| Compound | Symmetry | Case | Method | Hole effective mass (harmonic mean over directions) [mₑ] |
|---|---|---|---|---|
| tetragonal indium aluminum phosphide InAlP2 | P-4m2, #115 | lattice parameters set to GaAlP2 values | GLLB-SC | 0.318 |